First-principles data

At the vdW-DF-cx level, 2H-MoSe2 (P63/mmc) shows a cell volume V of 120.4 Å³, a number of formula units Z of 2 and a volume per atom of 20.07 Å³.
At the r2SCAN level, Y3Fe2Ge7 (Cmmm, orthorhombic) shows a unit cell volume of 445.2 Å³ and a number of atoms in the cell of 24.
According to r2SCAN+rVV10, C9H19BN4O5 (Cc) has a volume of the unit cell of 1163 Å³ and a number of atoms in the cell of 152.
At the r2SCAN level, TaCrP (P-62m, hexagonal) shows a cell volume V of 118.3 Å³ and a number of atoms in the cell of 9.
According to OFR2, BaAuAlGe2 (I4mm, tetragonal) has a conventional cell volume of 222.0 Å³, a number of formula units Z of 2 and a volume per atom of 22.20 Å³.
According to r2SCAN, CaTmNiGe3 (Cmmm, orthorhombic) has a volume of the unit cell (Z = 4) of 475.4 Å³.
According to PBE, BiCd2O2(AsO4) (Cmc21) has a cell volume (Z = 4) of 598.4 Å³.
At the vdW-DF-C09 level, Pt5Ag (P4/mmm, tetragonal) shows a cell volume V (Z = 1) of 92.19 Å³.